We ran r2SCAN with HSE06 band edges on a lithium interstitial in beta-boron trioxide (under the most favorable growth conditions for the defect) (remark: further charges may be stable) and found that its ΔH_f (E_F = E_VBM + E_g/2) is 2.06 eV.

We ran PBEsol on NbLu6O12 (space group R-3) and found that its ΔE_f is -3.4 eV atom⁻¹.

We ran r²SCAN on Pr14C14Cl9 (space group Pc) and found that its mean atomic volume is 21 Å³ per atom.

We ran r²SCAN on Cu2BaGe (space group R-3m) and found that its ΔE_f is -0.3 eV atom⁻¹.

We ran rVV10 on C6H4ClNO (space group P2_1) (at p = 1.5 GPa) (remark: doubtful) and found that its CBM effective mass is 4.78 m₀.

When Ga4RhNi3 (space group R3) is calculated with r²SCAN, the bulk modulus B is 169 GPa.

When C7H8N4S (space group P2_1) ((001) plane strained biaxially by -1%) is calculated with rVV10, the E_strain is 0.055 meV atom⁻¹ and the half-trace of the in-plane stress tensor (compression negative) is -0.320 GPa.

When Li7RbGe8 (space group P6_3mc) is calculated with r²SCAN, the closest Ge–Ge contact distance is 2.49 angstrom, the nearest-neighbour Li–Ge distance is 2.56 angstrom and the nearest-neighbour Rb–Li distance is 3.53 angstrom.

When ZnMgSe2 (space group R-3m) is calculated with SG4, the C33 is 133.5 GPa, the C44 is 38.40 GPa, the ν_VRH is 0.275, the aggregate compressional wave velocity V_P is 4.876 km s⁻¹, the polycrystalline transverse sound velocity is 2.719 km s⁻¹ and the θ_D from the mean sound velocity is 336.8 K.

We ran PET-OMat-S (machine-learned potential) on ZnCo8Nb3 (space group P3m1) and found that its bulk modulus B is 194 GPa.

When AlPtSc2S (space group P4/nmm) is calculated with r²SCAN, the dip position in the reflection spectrum is 550 nm and the reflectivity at the dip is 39 %.

We ran r2SCAN+rVV10 on PmPbRbCl6 (space group P-31c) (remark: 4f levels left out) and found that its theoretical lowest direct bandgap is 5.04 eV.

We ran r²SCAN on AgSbF6 (silver hexafluoroantimonate(V)) (space group Fm-3m) and found that its dE_g/dP is -166 meV/GPa, its theoretical dE_g/d ln V is 5.16 eV, its theoretical volume deformation potential of the minimum direct band gap is 5.15 eV and its bulk modulus of elasticity is 31.1 GPa.

When Ti3La2O9 (space group P6_3/m) is calculated with HSE06, the theoretical E_gap is 5.5 eV.

We ran r²SCAN on Y4SiPS2 (space group P2/m) and found that its centroid of the occupied S 3p PDOS (E_F = 0) is -4.90 eV.

We ran HSE06 on Cr2BiCaO8 (space group F222) and found that its theoretical E_gap is 1.0 eV.

When ScCuZnIn (space group F-43m) is calculated with r²SCAN, the Sc-3d N(E_F) per eV per Sc atom is 0.63, the Cu-3d N(E_F) per eV per Cu atom is 0.055, the Zn-3d N(E_F) per eV per Zn atom is 0.007, the In-5s N(E_F) per eV per In atom is 0.012 and the In-5p N(E_F) per eV per In atom is 0.18.

We ran HSE06 on LaNaOS (space group P4/nmm) (remark: without LO-TO splitting) and found that its top zone-centre optical mode is 490 cm-1.

We ran r²SCAN on VGaMg2O6 (space group R3) and found that its electric field gradient (EFG) V_zz at gallium nuclei is 13.2 ×10²¹ V/m², its EFG asymmetry (Ga) is 0.00, its abs(C_Q) for Ga is 54.6 MHz, its frequency of the uppermost Ga NQR line is 27.3 MHz, its electric field gradient (EFG) V_zz at vanadium nuclei is 3.18 ×10²¹ V/m² and its EFG asymmetry (V) is 0.00.

We ran r2SCAN+SOC on holes in Sr2Zn2As3 (space group C2/m) (remark: The undoped crystal's own electrons and holes change the coefficient by 10 μV/K or more up to 10¹⁹ per cm³ at 600 K and up to 10¹⁹ at 900 K, and the second set's often at heavier doping and lower temperature too. Those values hang on the gap, and on giving electrons and holes the same relaxation time. r2SCAN usually makes a gap too narrow. HSE06 gives these bands a gap of 0.65 eV) and found that its maximum S²σ/τ at 300 K is 7.9 ×10¹⁰ W/(m K² s), its maximum S²σ/τ at 600 K is 14 ×10¹⁰ W/(m K² s) and its maximum S²σ/τ at 900 K is 19 ×10¹⁰ W/(m K² s).

When Ga2S2Te (space group I41md) is calculated with r²SCAN, the lowest zone-centre optic mode frequency (negative when imaginary) is 52.93 cm-1, the average ε_∞ is 5.832, the directionally averaged long-wavelength refractive index is 2.415 and the n_e − n_o is -0.082.

We ran r²SCAN on MgO (magnesia) (space group Ibam) (at a temperature of 300 K) and found that its size of cubic forces relative to harmonic forces in per cent for classical thermal motion is 15, its four-phonon percentage of the total scattering rate of heat-carrying phonons is 4 and its percentage contribution of tunneling to thermal conductivity is 3.

We ran r2SCAN shifted to the HSE06 gap on YGdCF2 (space group P3m1) and found that its static refractive index n(0) is 2.52, its optical permittivity ε_opt is 6.36, its RI at 589 nm is 3.22, its Δn(λ → ∞) is 0.247, its optical anisotropy Δn (589 nm) is 0.883 and its threshold energy for direct absorption of 1 per micrometer is 1.96 eV.

We ran r²SCAN on Al2La4O (space group I4/mmm) and found that its near-Fermi-level density of states (DOS, window half-width ≈ 0.2 eV) is 0.687 states/eV per atom.

When PtFe5 (space group Cmmm) is calculated with r²SCAN, the Fe-3d N(E_F) per eV per Fe atom is 0.41 and the Pt-5d N(E_F) per eV per Pt atom is 0.17.

We ran PBEsol on In5Ti2 (space group P4/mbm) and found that its near-Fermi-level density of states (DOS, window half-width ≈ 0.4 eV) is 0.669 states/eV per atom.

When electrons in Cu2ZnSiTe2S2 (space group C2) is calculated with r2SCAN+SOC, the maximum S²σ/τ at 300 K is 5.7 ×10¹⁰ W/(m K² s), the maximum S²σ/τ at 600 K is 22 ×10¹⁰ W/(m K² s) and the maximum S²σ/τ at 900 K is 43 ×10¹⁰ W/(m K² s).

We ran r²SCAN on ZrGa5La3O14 (space group P321) (at a temperature of 300 K) and found that its intragranular κ_lat along the a axis (grain size 100 nm) is 1.2 W/(m·K), its lattice thermal conductivity along the b axis within a single 100 nm grain is 1.2 W/(m·K) and its c-axis lattice thermal conductivity of a single 100 nm grain is 1.6 W/(m·K).

We ran r2SCAN and HSE06 on ScRuSbO6 (space group P42nm) and found that its strongest IR peak position is 445 cm-1, its I_IR of the strongest band is 2987 km/mol, its combined IR intensity of all vibrational modes is 10690 km/mol and its wavenumber of the highest-lying longitudinal polar phonon is 792 cm-1.

We ran r2SCAN+rVV10 on CrSr3P3 (space group Cmce) and found that its N_v at 300 K is 6.9e+19 cm^-3, its splitting between the top valence band and the next same-spin band is 0.00 eV and its separation of the valence-band edges of the two spin channels is 0.72 eV.

We ran HSE06 on a neutral O interstitial in calcite-type FeBO3 (space group R-3c) (40-atom cell, from the pure elements) (remark: doubtful: it includes the strain energy of another functional's geometry) and found that its ΔE_f is 3.4 eV.

We ran r2SCAN+rVV10 with HSE06 band edges on a vertical Mo0.5W0.5S2/ZrSe2 heterostructure of monolayers (remark: this method failed a lab check: barrier for holes) and found that its valence band offset E_v(ZrSe2) − E_v(Mo0.5W0.5S2) is 0.080 eV.